Simulation summary

r2SCAN with hybrid band edges gives Zr0.6Ga0.4O1.1N0.47 on 4H-SiC (remark: a learned potential made the glass; this method failed a lab check: barrier for electrons) a conduction band lineup (Zr0.6Ga0.4O1.1N0.47 measured from 4H-SiC) of -0.175 eV.
HSE06 hybrid DFT predicts that InVBr3 (space group Pnma, orthorhombic) has a maximum absolute local magnetic moment on V (atomic-sphere integration) of 2.58 μB.
DFT (PBEsol) gives Cu4SiGeSe6 (space group Cm) a compression modulus of 72 GPa.
r2SCAN meta-GGA predicts that Mn2SnS4 (space group P2/m) has a resistivity–mean free path product along the worst axis of 61.5 ×10⁻¹⁶ Ω m² and a current spin polarisation P of 42 %.
r2SCAN meta-GGA predicts that Hf4C3 (space group C2/m, monoclinic) has a volume of 14.2 A^3/atom.
r2SCAN meta-GGA gives Au2HgSiSSe3 (space group Cm) a softest optical mode frequency at q = 0 (negative if unstable) of 17.54 cm^-1.
r2SCAN meta-GGA predicts that NbPd12Cu3 (space group P4/mmm, tetragonal) has a Bader volume averaged over Nb sites of 12.3 Å³, a Bader volume averaged over Pd sites of 15.4 Å³ and a Bader volume averaged over Cu sites of 11.4 Å³.
r2SCAN+rVV10 predicts that Ni4Se3O (space group I-42m, tetragonal) has a theoretical VBM–CBM gap of 0.00 eV.
r2SCAN meta-GGA gives Nb2C (space group P-3m1, trigonal) a partial DOS of Nb 4d states at EF per eV and Nb atom of 0.38 and a partial DOS of C 2p states at EF per eV and C atom of 0.029.
r2SCAN meta-GGA gives ordered Ba0.875Sr0.125 (space group Fm-3m, cubic) a cohesive energy Ec of 1.99 eV atom⁻¹ and a mass per unit volume of 3.31 g/cm^3.
r2SCAN+rVV10 predicts that I4/mmm Ca4Bi2O(001) covered by P63/mmc Cr2AlC(0001) (remark: this method failed a lab check: work of separation) has an interfacial work of separation of 1.68 J/m2.
r2SCAN meta-GGA gives SrYPuO6 (space group P-31c, trigonal) an effective mass of electrons in the (001) plane of 16 m₀ and an electron effective mass along c of 27 m₀.